Calculated properties

Pb2PtSeS2 in No. 15 by DFT-PBEsol → density 9.118 g/cm^3, ⟨dNN⟩ 2.607 Å, unit-cell edge length a 6.716 Å, length of lattice vector b 13.23 Å, length of lattice vector c 6.734 Å, β (conventional cell) 113.6 deg
Ca3Ag4Au3 in P21/m by DFT (r2SCAN) → density 8.67 g/cm^3, ΔE vs. competing phases 7 meV/atom, crystal binding energy relative to isolated atoms 3.31 eV atom⁻¹, DOS at EF 0.35 per eV per atom
BaYZn2Ge2 in P-3m1 by DFT (r2SCAN) → density 5.88 g/cm^3, ΔE vs. competing phases 27 meV/atom, crystal binding energy relative to isolated atoms 3.47 eV atom⁻¹, DOS at EF 0.61 per eV per atom
AcAlO3 in No. 221 by DFT (r2SCAN) → density 8.72 g/cm^3, ΔE vs. competing phases -111 meV/atom, crystal binding energy relative to isolated atoms 6.72 eV atom⁻¹
ZrNbPd6 in No. 123 by DFT (r2SCAN) → density 10.88 g/cm^3, ΔE vs. competing phases 96 meV/atom, crystal binding energy relative to isolated atoms 5.14 eV atom⁻¹, DOS at EF 0.61 per eV per atom
Bi2P4O13 in No. 15 by r²SCAN+rVV10 → density 4.80 g/cm^3, ΔE vs. competing phases -4 meV/atom, crystal binding energy relative to isolated atoms 5.16 eV atom⁻¹
MnRuCu3As in P21/m by DFT (r2SCAN) → density 8.51 g/cm^3, ΔE vs. competing phases 53 meV/atom, crystal binding energy relative to isolated atoms 4.15 eV atom⁻¹, DOS at EF 0.33 per eV per atom
ZrNiAg2 in P-1 by DFT (r2SCAN) → density 8.95 g/cm^3, ΔE vs. competing phases 14 meV/atom, crystal binding energy relative to isolated atoms 4.23 eV atom⁻¹, DOS at EF 0.50 per eV per atom
Y2CoAlO6 in No. 14 by r²SCAN+U → density 5.85 g/cm^3
CPN3 in Cmcm by r²SCAN+rVV10 → density 2.50 g/cm^3, ΔE vs. competing phases 270 meV/atom, crystal binding energy relative to isolated atoms 5.12 eV atom⁻¹
La3RuSbSiO2Cl in No. 129 by r²SCAN+rVV10 → density 6.48 g/cm^3, ΔE vs. competing phases 16 meV/atom, crystal binding energy relative to isolated atoms 6.22 eV atom⁻¹, DOS at EF 0.23 per eV per atom
BeO in F-43m by DFT (r2SCAN) → density 3.04 g/cm^3, ΔE vs. competing phases 7 meV/atom, crystal binding energy relative to isolated atoms 6.29 eV atom⁻¹ [measured: BeO (P63mc): cohesive energy 1172 kJ/mol (heats of formation); BeO (α, P63mc): density 3.01 g/cm³]
Ti3V in No. 59, no spin by DFT (r2SCAN) → density 4.99 g/cm^3, crystal binding energy relative to isolated atoms 4.59 eV atom⁻¹, DOS at EF 0.961 per eV per atom
MnSbF4 in No. 141 by r²SCAN+U (remark: elastically unstable) → density 4.40 g/cm^3
amorphous hafnium zirconium oxide (Zr/(Hf+Zr) = 0.18) by r²SCAN+rVV10 (remark: a learned potential made the glass) → density 8.80 g/cm^3
Sc2SiSe in No. 63 by DFT (r2SCAN) → density 4.27 g/cm^3, crystal binding energy relative to isolated atoms 5.18 eV atom⁻¹, DOS at EF 0.446 per eV per atom
GaSnF4 in C2/m by DFT (r2SCAN) → density 4.59 g/cm^3
BiV2O6 in No. 2 by r²SCAN+U → density 6.02 g/cm^3
Fe2ZrS7 in No. 6 by r²SCAN+rVV10 → density 4.48 g/cm^3, ΔE vs. competing phases 174 meV/atom, crystal binding energy relative to isolated atoms 4.48 eV atom⁻¹
Zn2AlO2N in Pca21 by DFT (r2SCAN) → density 5.01 g/cm^3, ΔE vs. competing phases 37 meV/atom, crystal binding energy relative to isolated atoms 4.50 eV atom⁻¹
Mn4CrF10 in R-3m by r²SCAN+U → density 4.42 g/cm^3
a-Ga0.87Mg0.13O1.44 by r²SCAN+rVV10 (remark: a learned potential made the glass) → density 4.974 g/cm^3, Young's modulus (Y) 106.300 GPa, average cation coordination number 4.520, mean nearest-neighbour bond distance 1.903 Å, ΔE_form -2.101 eV atom⁻¹
Cm3TaO7 in No. 20 by DFT (r2SCAN) → density 10.80 g/cm^3, ΔE vs. competing phases -27 meV/atom, crystal binding energy relative to isolated atoms 7.05 eV atom⁻¹
amorphous silicon aluminum oxynitride (Al/(Si+Al) = 0.42, N/(N+O) = 0.28) by r²SCAN+rVV10 (remark: a learned potential made the glass) → density 2.87 g/cm^3